Computed values

Calculations on monoclinic Tl3Sc2VSe6 in C2/m, monoclinic with r²SCAN+rVV10 yield an electrons per atom (filled shells, Tl 6s) of 1.8, a band centre from the Fermi level (filled shells, Tl 6s) of -5.22 eV, an electrons per atom (filled shells, Tl 6p) of 1.0, an electrons per atom (filled shells, Sc 3d) of 1.6, an electrons per atom (filled shells, V 3d) of 3.6 and a band centre from the Fermi level (filled shells, V 3d) of -1.87 eV. With r²SCAN+rVV10, we obtain for monoclinic RbUOS2 in P2_1/m, monoclinic an electrons per atom (filled shells, O 2p) of 4.4, a band centre from the valence band top (filled shells, O 2p) of -3.68 eV, an electrons per atom (filled shells, S 3p) of 4.5 and a band centre from the valence band top (filled shells, S 3p) of -2.14 eV. Calculations on orthorhombic Y4Pd3Ge in Pmm2, orthorhombic with r²SCAN yield an electrons per atom (filled shells, Y 4d) of 1.9, a band centre from the Fermi level (filled shells, Y 4d) of -2.25 eV, an electrons per atom (filled shells, Pd 4d) of 9.3, a band centre from the Fermi level (filled shells, Pd 4d) of -3.51 eV, an electrons per atom (filled shells, Ge 4s) of 1.4 and a band centre from the Fermi level (filled shells, Ge 4s) of -8.60 eV. Calculations on tetragonal Ni4Cu5 in I4/mmm, tetragonal with r²SCAN yield an electrons per atom (filled shells, Ni 3d) of 8.9, a band centre from the Fermi level (filled shells, Ni 3d) of -1.79 eV, an electrons per atom (filled shells, Cu 3d) of 9.8 and a band centre from the Fermi level (filled shells, Cu 3d) of -2.94 eV. With r²SCAN+rVV10, we obtain for triclinic RbTiSe2S in P-1, triclinic an electrons per atom (filled shells, S 3p) of 4.7 and a band centre from the valence band top (filled shells, S 3p) of -2.68 eV. Calculations on monoclinic Na3Ca2UO6 in C2/m, monoclinic with r²SCAN+U yield an electrons per atom (filled shells, U 6d) of 1.7, a band centre from the valence band top (filled shells, U 6d) of -3.82 eV, an electrons per atom (filled shells, U 5f) of 2.6, a band centre from the valence band top (filled shells, U 5f) of -1.54 eV, an electrons per atom (filled shells, O 2p) of 5.0 and a band centre from the valence band top (filled shells, O 2p) of -2.75 eV. With r²SCAN, we obtain for monoclinic TaPt8Al2 in C2/m, monoclinic an electrons per atom (filled shells, Ta 5d) of 3.7, a band centre from the Fermi level (filled shells, Ta 5d) of -3.63 eV, an electrons per atom (filled shells, Pt 5d) of 9.0, a band centre from the Fermi level (filled shells, Pt 5d) of -3.58 eV, an electrons per atom (filled shells, Al 3p) of 2.2 and a band centre from the Fermi level (filled shells, Al 3p) of -4.79 eV. Calculations on rhombohedral ordered Ba0.5Sr0.5Br2 in R-3m, rhombohedral with r²SCAN+rVV10 yield an electrons per atom (filled shells, Ba 5p) of 6.0, a band centre from the valence band top (filled shells, Ba 5p) of -11.27 eV, an electrons per atom (filled shells, Br 4p) of 5.8 and a band centre from the valence band top (filled shells, Br 4p) of -1.32 eV. Calculations on monoclinic Pd6Cu2Sb in C2/m, monoclinic with r²SCAN yield an electrons per atom (filled shells, Sb 5p) of 3.2 and a band centre from the Fermi level (filled shells, Sb 5p) of -5.00 eV. Calculations on NaMg2CoH8 in P-3m1 with r²SCAN yield an electrons per atom (filled shells, Co 3d) of 8.1, a band centre from the valence band top (filled shells, Co 3d) of -2.01 eV, an electrons per atom (filled shells, H 1s) of 1.4 and a band centre from the valence band top (filled shells, H 1s) of -3.28 eV. Calculations on orthorhombic BiNiTe in Pmn2_1, orthorhombic with r²SCAN yield an electrons per atom (filled shells, Te 5s) of 1.9, a band centre from the Fermi level (filled shells, Te 5s) of -11.86 eV, an electrons per atom (filled shells, Te 5p) of 4.3 and a band centre from the Fermi level (filled shells, Te 5p) of -3.68 eV. With r²SCAN, we obtain for monoclinic Ca2Ir2Ge in C2/c, monoclinic an electrons per atom (filled shells, Ir 5d) of 8.4, a band centre from the Fermi level (filled shells, Ir 5d) of -2.60 eV, an electrons per atom (filled shells, Ge 4s) of 1.6, a band centre from the Fermi level (filled shells, Ge 4s) of -9.14 eV, an electrons per atom (filled shells, Ge 4p) of 3.1 and a band centre from the Fermi level (filled shells, Ge 4p) of -3.62 eV. With r²SCAN, we obtain for tetragonal Sc2HfGaC in P4/mmm, tetragonal an electrons per atom (filled shells, Ga 4p) of 2.8, a band centre from the Fermi level (filled shells, Ga 4p) of -2.06 eV, an electrons per atom (filled shells, C 2p) of 3.5 and a band centre from the Fermi level (filled shells, C 2p) of -3.22 eV. Calculations on ErPtSb in F-43m with r²SCAN yield an electrons per atom (filled shells, Er 5d) of 2.2, a band centre from the valence band top (filled shells, Er 5d) of -3.20 eV, an electrons per atom (filled shells, Pt 5d) of 9.0, a band centre from the valence band top (filled shells, Pt 5d) of -3.99 eV, an electrons per atom (filled shells, Sb 5s) of 1.5 and a band centre from the valence band top (filled shells, Sb 5s) of -10.30 eV. Calculations on rhombohedral TlAtBr2 in R-3m, rhombohedral with r²SCAN+rVV10 yield an electrons per atom (filled shells, Tl 6s) of 2.0, a band centre from the valence band top (filled shells, Tl 6s) of -4.06 eV, an electrons per atom (filled shells, Tl 6p) of 0.8, an electrons per atom (filled shells, At 6p) of 4.8, a band centre from the valence band top (filled shells, At 6p) of -1.27 eV and an electrons per atom (filled shells, Br 4p) of 5.3. With r²SCAN, we obtain for tetragonal LaPt3Si in P4mm, tetragonal an electrons per atom (filled shells, Si 3p) of 2.7 and a band centre from the Fermi level (filled shells, Si 3p) of -4.65 eV.